glassy ZnSnInOx (Zn:Sn:In = 44:37:19); r2SCAN (remark: a learned potential made the glass); static dielectric constant 15.3
hexagonal Nb₅N₆ (#193), dilute Mg(Nb) defect; r2SCAN; E_sol at the solubility limit -0.45 eV; volume change ΔV -1.6 Å³ per solute atom
rock-salt EuSe (Fm-3m); r²SCAN+rVV10; shear modulus of elasticity 35.6 GPa; elastic modulus 86.2 GPa; transverse contraction ratio 0.21; crystal density 6.83 g/cm^3; bulk modulus B 49.5 GPa; universal elastic anisotropy (A_U) 1.1; vs expt.: density = 6.45 g/cm³ (halite), bulk modulus = 52 GPa (cubic)
cubic SrCaZrTiO₆ (#216); r2SCAN; EFG V_zz (Sr) 0.00 ×10²¹ V/m²; EFG V_zz (Ca) 0.00 ×10²¹ V/m²; EFG V_zz (Zr) 0.00 ×10²¹ V/m²; EFG V_zz (Ti) 0.00 ×10²¹ V/m²; EFG V_zz (O) 1.02 ×10²¹ V/m²; asymmetry parameter of the electric field gradient at O 0.64
tetragonal Sr₃SiO₅ (#130); r2SCAN; EFG V_zz (Si) -1.03 ×10²¹ V/m²; asymmetry parameter of the electric field gradient at Si 0.00
tetragonal MgPd₂Ag (#139); r2SCAN; shear modulus of elasticity 38 GPa; elastic modulus 104 GPa
BaCe2CoN4 (Cmcm); r2SCAN; magnetization M 0.00 μB/atom
hexagonal ZrPt₂Ga (#194); LDA; DOS within ~0.4 eV of E_F 0.429 states/eV per atom
triclinic K₂HgPu₃O₁₂ (#2); r²SCAN+U; mean atomic volume 17.5 Å^3/atom
Cu₂SiSe₀.₇₅S₂.₂₅ (#9), random solid solution; r2SCAN; alloy mixing energy E_mix 6.7 meV/atom; regular-solution interaction parameter 0.072 eV per shared site; crystal density 4.36 g/cm^3; volume expansion relative to Vegard's rule -0.1 %
orthorhombic YRuSi (#62), V(Si)⁰ defect, Si-rich conditions; r2SCAN; defect formation energy (no ionic relaxation) 4.12 eV; net moment change 0.0 Bohr magnetons
monoclinic Ga₅Al₂Sb₇ (#8); r2SCAN; cell parameter a 7.526 Å; lattice parameter b 4.344 Å; lattice constant c 24.96 Å
triclinic Ag₅Zn₂Ga₂ (#2); r2SCAN; closest Zn–Zn contact distance 2.74 Å; shortest Ag–Ga bond length 2.75 Å; shortest Ag–Zn bond length 2.75 Å
orthorhombic La₄SbTe₃ (#65); r²SCAN+rVV10; unscreened plasma energy of the conduction electrons 4.25 eV; minimum principal-axis bare plasma energy ħω_p,min 4.18 eV; lowest plasmon frequency 10.59 eV; solar absorptivity of the opaque material 58 %; luminous transmittance T_lum for a 10 nm thin film 64 %; spectral width of the indefinite-permittivity range 0.00 eV
hexagonal YHf₃N₄ (#194); optB88-vdW; ΔE_f -2.16 eV atom⁻¹
tetragonal Ba₂Ca₂OSe₂F₂ (#139); r2SCAN; EFG V_zz (Se) -2.49 ×10²¹ V/m²; asymmetry parameter of the electric field gradient at Se 0.00; EFG V_zz (F) -0.51 ×10²¹ V/m²; asymmetry parameter of the electric field gradient at F 0.00